Computed values

At the DFT-r2SCAN level, CaGeO2(OH)2 (Fdd2) shows a magnetic moment per formula unit of 0.00 μB.
At the DFT-PBE level, Li2RaTe2 (I4/mmm) shows a total magnetic moment per formula unit of 0.00 μB.
At the DFT-r2SCAN level, Sc3Os3Cu2Be (C2/m) shows a total spin moment of 0.00 μB/formula unit.
According to r2SCANh, NaSrCaGeN3 (C2/m) has a magnetic moment per formula unit of 0.00 μB.
According to DFT-HSE06, A15 Ti3Ir (Pm-3n) has a magnetic moment of 1.29 μB per formula unit.
According to HSE06+D3, C12As4N12BrF31 (P1) has a magnetic moment per formula unit of 0.00 μB.
At the r2SCAN+rVV10 level, K4CdBi2 (R-3m) shows a net moment m per formula unit of 0.00 Bohr magnetons.
According to r2SCAN+rVV10, Bi2O2(SO4) (Pnma) has a magnetic moment of 0.00 μB/formula unit.
According to r2SCAN+rVV10, Al2SnAs2 (P3m1) has a total spin moment of 0.00 μB per formula unit.
At the DFT-r2SCAN level, Os5Si4 (R-3m) shows a net magnetic moment of 0.00 μB/formula unit.
At the r2SCAN+rVV10 level, InTe2 (C2/m) shows a net moment of 0.00 μB/formula unit.
According to DFT-r2SCAN, RbAuO2 (Cmcm) has a total spin moment per formula unit of 0.00 μB.